Simulation summary

Crystal, Space group, System, Theory, Remark, Result, experimental value
Sr4La2AlInO2, "I4/mmm, tetragonal", -, HISS, -, cell volume per atom 26.9 Å3/atom, -
Mg2Pt3O8, C2/m, "Mg on Pt's site, site 2a at 0 0 0, in equilibrium with the phases into which the crystal would decompose", r²SCAN with HSE06 band edges, -, E_form at the VBM (q = -2) 3.36 eV, -
LiAgHgBr4, "Imma, orthorhombic", -, r²SCAN+SOC, -, spin splitting ΔEVB 0.00 meV; spin-splitting coefficient αVB 0.00 eV Å; conduction-electron spin splitting 0.00 meV; k-linear conduction-band spin-splitting coefficient 0.00 eV Å, -
LaMg5Cu2, "Immm, orthorhombic", -, r2SCAN, -, λ at the reflectance dip 400 nm; minimum reflectance of the dip 55 %, -
6H-perovskite Ba3ZnSb2O9, -, -, PBE0, -, static dielectric constant ε0 22.2, "static permittivity = 13 (ceramic, at 7.7 GHz)"
NiRh5In6, P2/m, -, r2SCAN, -, C46 6.2 GPa, -
O1-NiO2, -, -, rVV10, -, calculated min. direct gap 0.930 eV, -
CoOF3, "C2/m, monoclinic", -, r²SCAN+U+rVV10, -, calculated Eg^dir 1.19 eV, -
InP/Al0.625Ga0.375As on In0.79Ga0.21P(001), -, -, HSE06+SOC, -, Ec(Al0.625Ga0.375As) - Ec(InP) 0.487 eV; Ev(InP) - Ev(Al0.625Ga0.375As) -0.147 eV; calculated Eg(InP) 1.41 eV; calculated Eg(Al0.625Ga0.375As) 1.75 eV, -
amorphous Al61Mg17B14Si8 oxide, -, -, r²SCAN+rVV10, a learned potential made the glass; this method failed its lab check; its conductivities tend to be low, κAF at 300 K 1.23 W m-1 K-1; α(300 K) 0.529 mm²/s, -
Ca3MnO4, "C2/m, monoclinic", -, r²SCAN+U, -, formation enthalpy -2.94 eV atom⁻¹, -
CaCu4ZnGa2, R-3m, -, r2SCAN, -, cell volume per atom 15.8 Å3/atom, -
ScTi3N4, "R-3m, rhombohedral", "gap: HSE06, wavelength: 193, period: 100, width: 30, height: 150", "PBEsol, with independent particles", -, real part of the film's complex refractive index at 193 nm 2.25; extinction coefficient κ of the film at a wavelength of 193 nm 2.06, -
Ta6FeRu, I4/mmm, -, r²SCAN+SOC, -, magnetocrystalline anisotropy constant -1.12 MJ/m³; MCA energy -0.92 meV per magnetic atom, -
GaSbO4, "C2/m, monoclinic", -, CHGNet 0.3.0+D3(BJ) (machine-learned potential), -, "Hill shear modulus 34.94 GPa; E_Hill 96.84 GPa; isotropic Poisson ratio (VRH) 0.386; aggregate compressional wave velocity VP 5.825 km/s; speed of sound (shear waves, polycrystal) 2.512 km/s; θD from the mean sound velocity 361.5 K", -
NaMg2InSe4, "Ama2, orthorhombic", -, r2SCAN, -, electron band mass 0.20 m_0, -
Sr3Mg4In2, C2/m, -, r2SCAN, -, "L* value 79; CIELAB a* (+ red, − green) 7; b* coordinate in CIELAB colour space 7; metric chroma C*ab 10", -
Cs2AuI, "Fm-3m, cubic", -, r2SCAN, -, hole effective mass (harmonic mean over directions) 1.177 m_0, -
Ag3PSe4, "Pmn21, orthorhombic", free carriers (electrons), r²SCAN+SOC, "The undoped crystal's own electrons and holes change the coefficient by 10 μV/K or more up to 10¹⁸ per cm³ at 900 K, and the second set's often at heavier doping and lower temperature too. Those values hang on the gap, and on giving electrons and holes the same relaxation time. r2SCAN usually makes a gap too narrow. HSE06 gives these bands a gap of 1.40 eV", Seebeck coefficient S at T = 900 K and doping concentration 1e+18 cm⁻³ -406 μV K⁻¹; Seebeck coefficient S at T = 900 K and doping concentration 1e+19 cm⁻³ -257 μV K⁻¹; Seebeck coefficient S at T = 900 K and doping concentration 1e+20 cm⁻³ -128 μV K⁻¹, -
hexagonal antiperovskite Ba3SbN, P63/mmc, -, r²SCAN+SOC, "The undoped crystal's own electrons and holes change the coefficient by 10 μV/K or more up to 10¹⁸ per cm³ at 900 K, and the second set's often at heavier doping and lower temperature too. Those values hang on the gap, and on giving electrons and holes the same relaxation time. r2SCAN usually makes a gap too narrow. HSE06 gives these bands a gap of 1.30 eV", thermoelectric power of the undoped crystal at 600 K with density-of-states scattering 517 μV K⁻¹; thermoelectric power of the undoped crystal at 900 K with density-of-states scattering 305 μV K⁻¹, -
Li3Pa2ZrSe6, "C2/m, monoclinic", -, r2SCAN, -, largest on-site spin moment (sphere-integrated) 1.32 Bohr magnetons, -
MgGeO3, "P21/m, monoclinic", "2D slab, 2L", r²SCAN+D3(BJ), -, cleavage energy Ecl 0.50 J/m^2, -
CaCuTeO5, "C2/c, monoclinic", -, r²SCAN shifted to the HSE06 gap, -, direct absorption edge (α = 1 μm⁻¹) 3.52 eV; calculated optical absorption onset relative to Eg 0.04 eV; direct absorption edge (α = 10 μm⁻¹) 3.69 eV; 589 nm absorption coefficient due to k-conserving transitions 0.00 per μm; limiting efficiency of a 0.5-micrometre-thick solar cell based on the direct absorption spectrum 1.1 %, -
CdInPSe, "R3m, rhombohedral", -, r²SCAN+rVV10, -, axial strain εa (%) at a volume strain of 1% 0.35; percentage lattice strain Δc/c at 1% volume dilatation 0.31, -
Y4GeSe3, Cmmm, -, r2SCAN, -, avg. Bader charge (Y) 1.73 e; avg. Bader charge (Ge) -2.20 e; avg. Bader charge (Se) -1.58 e, -
AlAs, -, free carriers (electrons), r²SCAN+SOC, -, Seebeck coefficient S at T = 600 K and doping concentration 1e+18 cm⁻³ -550 μV K⁻¹; Seebeck coefficient S at T = 600 K and doping concentration 1e+19 cm⁻³ -354 μV K⁻¹; Seebeck coefficient S at T = 600 K and doping concentration 1e+20 cm⁻³ -170 μV K⁻¹; Seebeck coefficient S at T = 600 K and doping concentration 1e+21 cm⁻³ -57 μV K⁻¹, -
In2Ga2AsSb2P, "Pm, monoclinic", -, HSE06, -, formation enthalpy -0.25 eV atom⁻¹, -
Mg2PtO4, Pbam, -, HSE06, -, cell volume per atom 10.1 Å3/atom, -
AgCuPO4(010), "Pbca, orthorhombic", "AgCuO2-terminated, with O beneath", r2SCAN, -, displacement of surface silver atoms away from the middle of the slab -0.89 Å; displacement of surface copper atoms away from the middle of the slab -0.67 Å, -
RuCo4Cu9, "P-6m2, hexagonal", "Au_Cu (site 3 of 5), dopant: Au, 11.1%", HSE06, -, DOS within ~0.4 eV of EF 0.378 states/eV per atom; spin polarization near the Fermi level -33.43 %; total magnetic moment per cell 9.223 Bohr magnetons; maximum spin magnetic moment on a single atom 2.195 Bohr magnetons, -
CoRh2Ga8, C2/m, -, r2SCAN, -, mean interband ε″ (800–2500 nm) 29, -
RbBe2MoF8, "R-3, rhombohedral", -, r²SCAN+U shifted to the HSE06 gap, -, direct absorption edge (α = 1 μm⁻¹) 7.21 eV; calculated optical absorption onset relative to Eg 2.58 eV; direct absorption edge (α = 10 μm⁻¹) 7.38 eV; 589 nm absorption coefficient due to k-conserving transitions 0.00 per μm; limiting efficiency of a 0.5-micrometre-thick solar cell based on the direct absorption spectrum 0.0 %, -